Simulation summary

r²SCAN gives orthorhombic LaRh₂Pt₃ (Cmmm) (remark: metallic, and in good metals electrons carry most of the heat) an electronic part of the thermal conductivity at 300 K derived from the electrical resistivity via the W–F law of 34 W/(m·K), a B/G of 2.37, a longitudinal wave velocity of 4.59 km s⁻¹, a shear wave velocity of 2.39 km s⁻¹, an average acoustic velocity of 2.67 km s⁻¹, a characteristic Debye temperature Θ of 303 K and a κph,min of 0.76 W/(m·K).
r²SCAN predicts that monoclinic Zr₆C₅O (C2/m) (remark: metallic, and in good metals electrons carry most of the heat) has an electronic part of the thermal conductivity at 300 K derived from the electrical resistivity via the W–F law of 45 W/(m·K), a B/G of 1.32, a longitudinal wave velocity of 8.28 km s⁻¹, a shear wave velocity of 5.08 km s⁻¹, an average acoustic velocity of 5.61 km s⁻¹, a characteristic Debye temperature Θ of 712 K and a κph,min of 1.9 W/(m·K).